Simulation summary

With r2SCAN, we obtain for Nb4GaSi (P4/mcc) an interband ε2 (0.5 eV) of 54, an interband ε2 (0.75 eV) of 39, an interband ε2 (1 eV) of 36, an interband ε2 (1.25 eV) of 34, an interband ε2 (1.5 eV) of 33 and an interband ε2 (2 eV) of 25.